Calculated properties

Compound  Functional  Remark  Result
amorphous Si68Mg32 oxynitride with 48% N  r2SCAN+rVV10  a learned potential made the glass; this method failed its lab check; its conductivities tend to be low  Allen-Feldman thermal conductivity (100 K) 0.496 W/(m K); Allen-Feldman thermal conductivity (150 K) 0.764 W/(m K); Allen-Feldman thermal conductivity (200 K) 0.959 W/(m K); Allen-Feldman thermal conductivity (250 K) 1.10 W/(m K); Allen-Feldman thermal conductivity (400 K) 1.34 W/(m K); Allen-Feldman thermal conductivity (500 K) 1.42 W/(m K)
PtSeS/HfSeS bilayer  HSE06 with r2SCAN's spin-orbit shift  -  theoretical lower sheet's gap 1.41 eV; theoretical upper sheet's gap 2.11 eV